First-principles data

When a tellurium interstitial ($\mathrm{Te_{i}}$) in rhombohedral bismuth(III) telluride [R$\bar{3}$m, rhombohedral] (optimal growth conditions for forming the defect) is calculated with r2SCAN+rVV10 with HSE06 band edges, the formation energy at the VBM for charge state +4 is 0.83 eV, the formation energy at the VBM for charge state +3 is 1.05 eV, the formation energy at the VBM for charge state +1 is 1.47 eV, the formation energy at the VBM for charge state 0 is 1.70 eV, the formation energy at the VBM for charge state -1 is 2.91 eV and the formation energy at the VBM for charge state -2 is 3.45 eV.

When a terbium vacancy (VTb) in fergusonite terbium orthotantalate (optimal growth conditions for forming the defect) is calculated with r2SCAN with HSE06 band edges, the formation energy at the VBM for charge state +2 is 3.83 eV, the formation energy at the VBM for charge state -1 is 7.96 eV, the formation energy at the VBM for charge state -2 is 9.11 eV and the formation energy at the VBM for charge state -3 is 10.49 eV.

We ran r2SCAN with HSE06 band edges on a hydrogen interstitial ($\mathrm{H_{i}}$) in CdP$_{2}$ (cadmium diphosphide) [Pna2$_{1}$, orthorhombic] (optimal growth conditions for forming the defect) and found that its formation energy at the VBM for charge state +1 is 0.41 eV, its formation energy at the VBM for charge state 0 is 2.25 eV and its formation energy at the VBM for charge state -1 is 3.19 eV.

When fluorine on the oxygen site (FO) in Bi$_{2}$Ti$_{4}$O$_{11}$ (bismuth tetratitanate) [C2/c, monoclinic] (8f (0.18, 0.26, 0.72), growth conditions giving the lowest defect formation energy) is calculated with r2SCAN with HSE06 band edges (remark: further charges may be stable), the formation energy at the VBM for charge state +1 is -2.25 eV and the formation energy at the VBM for charge state 0 is 1.29 eV.

We ran r2SCAN+rVV10 with HSE06 band edges on C on P's site in rock-salt LaP [Fm-3m] (in the growth that favours it most) (remark: further charges may be stable) and found that its formation energy at the VBM for charge state +3 is 1.83 eV, its formation energy at the VBM for charge state +2 is 1.85 eV, its formation energy at the VBM for charge state 0 is 1.78 eV and its formation energy at the VBM for charge state -1 is 2.06 eV.

When chlorine on the oxygen site (ClO) in La$_{3}$Mo$_{4}$O$_{16}$F [P$\bar{1}$, triclinic] (2i site at (0.45, 0.83, 0.0), under the growth conditions most favorable for the defect) is calculated with r2SCAN with HSE06 band edges (remark: further charges may be stable), the formation energy at the VBM for charge state +1 is -1.77 eV and the formation energy at the VBM for charge state 0 is 2.06 eV.

When Zn vacancy in AgZn2InS4 [I-42m] (in the growth that favours it most) is calculated with r2SCAN with HSE06 band edges (remark: further charges may be stable), the formation energy at the VBM for charge state +2 is 1.72 eV, the formation energy at the VBM for charge state +1 is 2.30 eV, the formation energy at the VBM for charge state 0 is 2.21 eV, the formation energy at the VBM for charge state -1 is 2.61 eV and the formation energy at the VBM for charge state -2 is 3.65 eV.

We ran r2SCAN with HSE06 band edges on an oxygen interstitial ($\mathrm{O_{i}}$) in Al$_{4}$CO$_{4}$ (aluminium tetraoxycarbide) [Cmc2$_{1}$, orthorhombic] (optimal growth conditions for forming the defect) (remark: further charges may be stable) and found that its formation energy at the VBM for charge state 0 is 4.59 eV, its formation energy at the VBM for charge state -1 is 8.21 eV and its formation energy at the VBM for charge state -2 is 11.58 eV.

We ran r2SCAN with HSE06 band edges on interstitial Ga in InGa3N4 [P-43m] (in equilibrium with the phases into which the crystal would decompose) (remark: further charges may be stable) and found that its formation energy at the VBM for charge state +2 is 2.24 eV, its formation energy at the VBM for charge state +1 is 4.32 eV and its formation energy at the VBM for charge state 0 is 6.45 eV.

When a fluorine interstitial ($\mathrm{F_{i}}$) in ZnAsF$_{5}$ [C2/c, monoclinic] (optimal growth conditions for forming the defect) is calculated with r2SCAN with HSE06 band edges, the formation energy at the VBM for charge state +1 is -2.44 eV and the formation energy at the VBM for charge state -1 is 3.50 eV.

We ran r2SCAN+rVV10 with HSE06 band edges on an indium antisite on the scandium site (InSc) in ScInSe$_{2}$ [R3m, rhombohedral] (optimal growth conditions for forming the defect) (remark: further charges may be stable) and found that its formation energy at the VBM for charge state 0 is 0.48 eV.

We ran r2SCAN+rVV10 with HSE06 band edges on Sb on Sn's site in Sn(IO3)4 [P-1] (in equilibrium with the phases into which the crystal would decompose) and found that its formation energy at the VBM for charge state +1 is -1.72 eV and its formation energy at the VBM for charge state -1 is 4.23 eV.

We ran r2SCAN with HSE06 band edges on a lithium vacancy (VLi) in KLi$_{4}$NbO$_{5}$ [P$\bar{1}$, triclinic] (2i site at (0.16, -0.0, 0.38), under the growth conditions most favorable for the defect) (remark: further charges may be stable) and found that its formation energy at the VBM for charge state +1 is 1.57 eV, its formation energy at the VBM for charge state 0 is 1.28 eV and its formation energy at the VBM for charge state -1 is 2.84 eV.

When nitrogen on the oxygen site (NO) in La$_{2}$Si$_{2}$O$_{7}$ (lanthanum pyrosilicate) [P1, triclinic] (1a site (0.56, 0.63, 0.11), most favorable growth conditions for the defect) is calculated with r2SCAN with HSE06 band edges, the formation energy at the VBM for charge state +3 is -1.47 eV, the formation energy at the VBM for charge state +2 is -1.14 eV, the formation energy at the VBM for charge state 0 is 1.98 eV and the formation energy at the VBM for charge state -1 is 4.07 eV.

We ran r2SCAN with HSE06 band edges on Os vacancy in OsSbSe [P21/c] (in the growth that favours it most) (remark: further charges may be stable) and found that its formation energy at the VBM for charge state 0 is 2.16 eV, its formation energy at the VBM for charge state -1 is 3.04 eV, its formation energy at the VBM for charge state -2 is 4.03 eV and its formation energy at the VBM for charge state -3 is 5.45 eV.

When a calcium vacancy (VCa) in Ca$_{2}$ZnN$_{2}$ [I4/mmm, tetragonal] (optimal growth conditions for forming the defect) is calculated with r2SCAN with HSE06 band edges (remark: further charges may be stable), the formation energy at the VBM for charge state +2 is 3.71 eV, the formation energy at the VBM for charge state +1 is 4.49 eV, the formation energy at the VBM for charge state 0 is 5.50 eV and the formation energy at the VBM for charge state -2 is 5.87 eV.

We ran r2SCAN with HSE06 band edges on nitrogen on the sulfur site (NS) in LaCuOS (lanthanum copper oxysulfide) [P4/nmm, tetragonal] (optimal growth conditions for forming the defect) (remark: further charges may be stable) and found that its formation energy at the VBM for charge state 0 is 3.83 eV and its formation energy at the VBM for charge state -1 is 4.88 eV.

We ran r2SCAN+rVV10 with HSE06 band edges on zirconium on the scandium site ($\mathrm{Zr_{Sc}}$) in ScVTe$_{2}$O$_{8}$ [P2$_{1}$/c, monoclinic] (optimal growth conditions for forming the defect) (remark: further charges may be stable) and found that its formation energy at the VBM for charge state +1 is -2.17 eV and its formation energy at the VBM for charge state 0 is 1.02 eV.

When an oxygen interstitial ($\mathrm{O_{i}}$) in Ba$_{2}$Bi$_{2}$O$_{5}$ [P2$_{1}$/c, monoclinic] (optimal growth conditions for forming the defect) is calculated with r2SCAN with HSE06 band edges (remark: further charges may be stable), the formation energy at the VBM for charge state 0 is 1.14 eV and the formation energy at the VBM for charge state -2 is 3.98 eV.

When a carbon vacancy (VC) in C$_{15}$H$_{10}$Cl$_{2}$O [P$\bar{1}$, triclinic] (chemical potentials from equilibrium with the compound's decomposition products, position 2i, (x, y, z) = (0.42, 0.48, 0.32)) is calculated with r2SCAN+rVV10 with HSE06 band edges, the formation energy at the VBM for charge state +1 is 0.60 eV and the formation energy at the VBM for charge state 0 is 0.73 eV.

We ran r2SCAN with HSE06 band edges on Ni on Ti's site in Ca3Ti2O7 [Cmc21] (in the growth that favours it most) and found that its formation energy at the VBM for charge state +1 is 0.46 eV, its formation energy at the VBM for charge state -1 is 2.50 eV and its formation energy at the VBM for charge state -2 is 4.70 eV.

When chromium on the scandium site (CrSc) in Ba$_{2}$ScO$_{3}$F [I4mm, tetragonal] (optimal growth conditions for forming the defect) is calculated with r2SCAN with HSE06 band edges, the formation energy at the VBM for charge state +3 is -4.52 eV, the formation energy at the VBM for charge state +2 is -3.68 eV, the formation energy at the VBM for charge state +1 is -2.18 eV, the formation energy at the VBM for charge state 0 is -0.09 eV and the formation energy at the VBM for charge state -1 is 4.33 eV.

When a zinc vacancy defect (VZn) in kesterite Ag2ZnGeS4 (Δμ at the growth limit of lowest defect ΔHf) is calculated with r2SCAN with HSE06 band edges, the formation energy at the VBM for charge state +2 is 1.18 eV, the formation energy at the VBM for charge state 0 is 1.64 eV and the formation energy at the VBM for charge state -2 is 2.95 eV.

When interstitial S in Cu6As4S9 [P1] (in the growth that favours it most) is calculated with r2SCAN with HSE06 band edges (remark: further charges may be stable), the formation energy at the VBM for charge state 0 is 1.72 eV and the formation energy at the VBM for charge state -2 is 3.25 eV.